Computed values

formula; symmetry; functional; result
Zr5Ti4N10; P-1; r²SCAN; "unit cell volume 215.3 Å³; number of atoms in the cell 19"
Al5As2Sb3; R-3m; GGA-PBEsol; "unit cell volume (hexagonal axes) 629.3 Å³; number of atoms in the cell 30"
AlOCl; Pmmn; PET-OMat-S+D3(BJ) (machine-learned potential); "unit cell volume 89.21 Å³; number of atoms in the cell 6"
LiScNiSi; F-43m; PET-OMat-S (machine-learned potential); "unit cell volume (Z = 4) 212.0 Å³; volume per atom 13.25 Å³"
NaTeF5; Pnma; r²SCAN; unit cell volume (28 atoms) 426.2 Å³
Ba2TlVO6; Fm-3m; r²SCAN; unit cell volume (Z = 4) 559.9 Å³
Ag2ScInS4; I-4; PET-MAD-S 1.6 (machine-learned potential); "unit cell volume 390.3 Å³; number of formula units Z 2"
ScZrMo2C4; P-3m1; GGA-PBEsol; "unit cell volume 88.16 Å³; number of atoms in the cell 8"
CuGaOS; P21/c; HSE06; unit cell volume (Z = 4) 274.6 Å³
TaTiSi2; R-3m; GGA-PBEsol; unit cell volume (hexagonal axes, 12 atoms) 195.1 Å³
Nb2MoS2Se4; P3m1; rev-vdW-DF2; "unit cell volume (Z = 1) 190.2 Å³; volume per atom 21.13 Å³"
Mn2Sc2Se5; R3m; r2SCAN+rVV10; "unit cell volume (hexagonal axes) 5003 Å³; number of atoms in the cell 216"